Simulation summary

[r2SCAN meta-GGA] CdCu2S2Se2Si (Fmm2, no. 42): hole mass (along b) = 0.93 m_e, hole mass (along a) = 0.93 m_e, hole mass (along c) = 1.1 m_e